compound	space group	method	result
HfS₄Sn	P2/m	r2SCAN+D3(BJ)	cell volume V (Z = 1) 137.3 Å³; volume per atom 22.88 Å³
P₃SiZr₂	P4̄m2	DFT-LDA	unit cell volume (6 atoms) 96.30 Å³
BaCu₂Si₂	I4/mmm	r2SCAN meta-GGA	unit cell volume 188.5 Å³; number of atoms in the cell 10
Sc2ZnAl3	P63/mmc	r2SCAN+rVV10	unit cell volume 209.7 Å³; number of atoms in the cell 12; volume per atom 17.47 Å³